DFT results

Formula  Symmetry  Method  Result
1T''-NbTe2  -  r2SCAN+rVV10  stiffness coefficient c44 31.4 GPa; stiffness coefficient c55 21.6 GPa; stiffness coefficient c66 33.8 GPa; stiffness coefficient c15 2.1 GPa; stiffness coefficient c25 6.4 GPa; stiffness coefficient c35 23.2 GPa
monoclinic Y6P2SeS3  C2/m, #12  r2SCAN meta-GGA  stiffness coefficient c44 92.1 GPa; stiffness coefficient c55 48.8 GPa; stiffness coefficient c66 44.7 GPa; stiffness coefficient c15 21.6 GPa; stiffness coefficient c25 -11.3 GPa; stiffness coefficient c35 -8.3 GPa
orthorhombic RuSeS  Pmn21, #31  r2SCAN meta-GGA  stiffness coefficient c44 120 GPa; stiffness coefficient c55 72.9 GPa; stiffness coefficient c66 124 GPa
MnRu  Pm-3m  r2SCAN meta-GGA  stiffness coefficient c11 302 GPa; stiffness coefficient c12 159 GPa; stiffness coefficient c44 155 GPa
rhombohedral Ca3SeO6  R-3, #148  r2SCAN meta-GGA  stiffness coefficient c11 203 GPa; stiffness coefficient c12 74.2 GPa; stiffness coefficient c13 84.4 GPa; stiffness coefficient c33 165 GPa; stiffness coefficient c44 46.2 GPa; stiffness coefficient c14 -0.9 GPa
tetragonal YScIn6  P4/mmm, #123  r2SCAN meta-GGA  stiffness coefficient c11 98.5 GPa; stiffness coefficient c12 43.9 GPa; stiffness coefficient c13 43.3 GPa; stiffness coefficient c33 99.6 GPa; stiffness coefficient c44 25.1 GPa; stiffness coefficient c66 24.7 GPa
triclinic C22H14N4O4  P-1, #2  r2SCAN+rVV10  stiffness coefficient c24 3.7 GPa; stiffness coefficient c25 -3.2 GPa; stiffness coefficient c26 -17.4 GPa; stiffness coefficient c34 10.6 GPa; stiffness coefficient c35 -3.7 GPa; stiffness coefficient c36 -3.1 GPa
tetragonal Cr3FePd12  P4/mmm, #123  r2SCAN meta-GGA  stiffness coefficient c11 215 GPa; stiffness coefficient c12 149 GPa; stiffness coefficient c13 149 GPa; stiffness coefficient c33 216 GPa; stiffness coefficient c44 90.8 GPa; stiffness coefficient c66 93.2 GPa
C4H12F10N2Th2  P21/c  r2SCAN+rVV10  stiffness coefficient c44 35.2 GPa; stiffness coefficient c55 34.4 GPa; stiffness coefficient c66 22.6 GPa; stiffness coefficient c15 11.6 GPa; stiffness coefficient c25 4.2 GPa; stiffness coefficient c35 -22.0 GPa
triclinic Al(C4O4)(OH)·3H2O  P-1, #2  r2SCAN+rVV10  stiffness coefficient c44 21.7 GPa; stiffness coefficient c55 14.9 GPa; stiffness coefficient c66 11.2 GPa; stiffness coefficient c14 -3.7 GPa; stiffness coefficient c15 1.3 GPa; stiffness coefficient c16 6.8 GPa
orthorhombic Y2InAs  Cmcm, #63  r2SCAN+rVV10  stiffness coefficient c44 34.9 GPa; stiffness coefficient c55 73.6 GPa; stiffness coefficient c66 36.7 GPa
YWO4  C2  r2SCAN+U and HSE06  stiffness coefficient c44 61.6 GPa; stiffness coefficient c55 90.6 GPa; stiffness coefficient c66 73.7 GPa; stiffness coefficient c15 -4.1 GPa; stiffness coefficient c25 -9.9 GPa; stiffness coefficient c35 -17.2 GPa
triclinic Cu2Mg(PO4)2  P1, #1  r2SCAN meta-GGA  stiffness coefficient c44 56.0 GPa; stiffness coefficient c55 45.7 GPa; stiffness coefficient c66 70.6 GPa; stiffness coefficient c14 -18.1 GPa; stiffness coefficient c15 29.7 GPa; stiffness coefficient c16 -9.2 GPa
tetragonal GaAlSb2  I-42d, #122  r2SCAN+rVV10  stiffness coefficient c11 88.3 GPa; stiffness coefficient c12 40.8 GPa; stiffness coefficient c13 41.4 GPa; stiffness coefficient c33 87.2 GPa; stiffness coefficient c44 42.8 GPa; stiffness coefficient c66 42.4 GPa
monoclinic ScAs3S6  P21/m, #11  r2SCAN+rVV10  stiffness coefficient c44 23.2 GPa; stiffness coefficient c55 8.2 GPa; stiffness coefficient c66 27.9 GPa; stiffness coefficient c15 6.5 GPa; stiffness coefficient c25 1.7 GPa; stiffness coefficient c35 -0.5 GPa
ScHf3Si4  Pm  r2SCAN meta-GGA  stiffness coefficient c44 143 GPa; stiffness coefficient c55 91.7 GPa; stiffness coefficient c66 73.6 GPa; stiffness coefficient c15 2.1 GPa; stiffness coefficient c25 1.3 GPa; stiffness coefficient c35 3.3 GPa
monoclinic AgSe  C2/c, #15  r2SCAN meta-GGA  stiffness coefficient c44 10.5 GPa; stiffness coefficient c55 30.5 GPa; stiffness coefficient c66 13.6 GPa; stiffness coefficient c15 -30.7 GPa; stiffness coefficient c25 -7.8 GPa; stiffness coefficient c35 -28.5 GPa
monoclinic Cu2AlS3  Cc, #9  r2SCAN meta-GGA  stiffness coefficient c46 -10.8 GPa
monoclinic Ca8In2Bi  C2/m, #12  r2SCAN meta-GGA  stiffness coefficient c46 0.4 GPa
monoclinic TlZnPO4  P21, #4  r2SCAN meta-GGA  stiffness coefficient c46 2.4 GPa
monoclinic Ag(O2)2F  C2/m, #12  r2SCAN+rVV10  stiffness coefficient c46 1.2 GPa
monoclinic Mn3SiS2F6  C2, #5  r2SCAN+U  stiffness coefficient c46 3.5 GPa
monoclinic Sc6Pt5Ga  P2/m, #10  r2SCAN meta-GGA  stiffness coefficient c11 205 GPa; stiffness coefficient c12 115 GPa; stiffness coefficient c13 101 GPa; stiffness coefficient c22 173 GPa; stiffness coefficient c23 105 GPa; stiffness coefficient c33 174 GPa
Ca2Pd6BSb  R-3m  r2SCAN meta-GGA  stiffness coefficient c11 148 GPa; stiffness coefficient c12 63.3 GPa; stiffness coefficient c13 82.7 GPa; stiffness coefficient c33 158 GPa; stiffness coefficient c44 34.4 GPa; stiffness coefficient c14 -14.2 GPa